Computed values

KNa2Sn2Cl7 [Imm2]
functional: r2SCAN+rVV10
mean Bader charge (K): 0.91 e
mean Bader charge (Na): 0.88 e
mean Bader charge (Sn): 1.32 e
mean Bader charge (Cl): -0.76 e

Cr2YLiO8 [I-4m2, no. 119]
functional: r²SCAN
energy of formation: -2.4 eV/atom

NpIr5P2 [Immm]
functional: r²SCAN
mean Bader basin volume (Np): 18.2 Å³
mean Bader basin volume (Ir): 16.5 Å³
mean Bader basin volume (P): 11.4 Å³

HgW8 [I4/mmm, no. 139]
functional: HISS
volume: 16 Å³/atom

CrIn2YS6 [R3, no. 146]
functional: r²SCAN
shear modulus: 34.4 GPa
Young's modulus: 90.7 GPa
Poisson ratio: 0.32
density: 4.31 g/cm³
hydrostatic bulk modulus: 83.6 GPa
universal anisotropy index: 0.09

Cu2Ca3Ge4 [C2/m, no. 12]
functional: r²SCAN
reflectance (450 nm): 49 %
reflectance (550 nm): 40 %
reflectance (633 nm): 40 %
reflectance (650 nm): 41 %

PtLa2O2 [I4/mmm, no. 139]
functional: r2SCAN shifted to the HSE06 gap
refractive index at long wavelengths: 3.33
electronic permittivity: 11.1
birefringence at long wavelengths: 0.724
birefringence at 589 nm: 1.231
onset of direct absorption at 1 per μm: 1.43 eV

GaAu3Y4 [Pmm2, no. 25]
functional: r²SCAN
interband ε2 (0.5 eV): 71
interband ε2 (0.75 eV): 45
interband ε2 (1 eV): 30
interband ε2 (1.25 eV): 30
interband ε2 (1.5 eV): 24
interband ε2 (2 eV): 14

SnCuPr [P6_3/mmc, no. 194]
functional: r²SCAN
field gradient Vzz (Cu): 5.85 ×10²¹ V/m²
field gradient's asymmetry (Cu): 0.00
quadrupole coupling size (Cu): 31.1 MHz
highest NQR line (Cu): 15.6 MHz
field gradient Vzz (Sn): -0.18 ×10²¹ V/m²
field gradient's asymmetry (Sn): 0.00

Li3AgH4Se4 [P2]
functional: PET-OMAD-S (machine-learned potential)
remark: doubtful: it relaxed to a cell whose proportions differ from the given one's by over 8%
lowest optical phonon at the zone centre (negative if imaginary): 39.98 cm⁻¹

melt-quenched amorphous 45.5SnO2·40.9ZnO·13.6In2O3
functional: r2SCAN+rVV10
remark: a learned potential made the glass; this method failed its lab check; its conductivities tend to be low
Allen-Feldman thermal conductivity (600 K): 0.907 W/(m K)

BiBa8P4 [C2/m, no. 12]
functional: r2SCAN+rVV10
magnetisation: 0.017 T
spin polarisation at Fermi level: 67 %

SrMgCdBr6 [P-31c]
functional: r2SCAN+rVV10
energy above hull: 38 meV/atom
cohesive energy: 3.24 eV/atom
density: 4.25 g/cm³

VYB4 [P6/mmm, no. 191]
functional: r²SCAN
absorption of a small sphere in water (400 to 700 nm): 15 μm²/μm³
absorption of a small sphere in water (700 to 1350 nm): 4.7 μm²/μm³

In2Ba2O5 [C2/c, no. 15], neutral barium vacancy (site 2 of 2), 36-atom cell, from the pure elements
functional: PBEsol
defect formation energy: 8.5 eV

SnPbSi [Imm2]
functional: r²SCAN
remark: without LO-TO splitting
top optical phonon: 343 cm-1

CaScGaS4 [Imma]
functional: r²SCAN
electron mass (along a): 0.24 m_e
electron mass (along c): 0.28 m_e
electron mass (along b): 0.34 m_e

C9H10N2 [P21]
functional: SCAN+rVV10
remark: doubtful: it includes the strain energy of another functional's geometry
energy of formation: -0.1 eV/atom

SnIn2CaO6 [R3, no. 146]
functional: r²SCAN
elastic constant (C11): 269 GPa
elastic constant (C12): 139 GPa
elastic constant (C13): 103 GPa
elastic constant (C33): 215 GPa
elastic constant (C44): 65.1 GPa
elastic constant (C14): 6.6 GPa

In4Ca5Ge [P4/mmm, no. 123]
functional: r²SCAN
elastic constant (C11): 52.8 GPa
elastic constant (C12): 33.9 GPa
elastic constant (C13): 33.0 GPa
elastic constant (C33): 51.3 GPa
elastic constant (C44): 37.7 GPa
elastic constant (C66): 38.5 GPa

MnNiCa3O6 [R-3c, no. 167]
functional: r²SCAN
energy of formation: -2.6 eV/atom

AuPtO4 [P2_1/c, no. 14]
functional: r²SCAN
net moment: 0.0 μB/atom

Ca4Ni3PtGa2 [Cm]
functional: PBEsol
longitudinal speed of sound in a polycrystal: 4.461 km/s
transverse speed of sound in a polycrystal: 2.405 km/s
elastic Debye temperature: 298.4 K

SnAlSe2 [I4/mcm, no. 140]
functional: r2SCAN with spin–orbit coupling
remark: The undoped crystal's own electrons and holes change the coefficient by 10 μV/K or more up to 10²¹ per cm³ at 300 K, up to 10²¹ at 600 K and up to 10²¹ at 900 K, and the second set's often at heavier doping and lower temperature too. Those values, of which some even have their sign reversed, hang on the overlap, and on giving electrons and holes the same relaxation time. r2SCAN can close a real gap. HSE06 gives these bands no gap
undoped Seebeck coefficient (300 K): -5 μV/K
undoped Seebeck coefficient (600 K): -7 μV/K
undoped Seebeck coefficient (900 K): -8 μV/K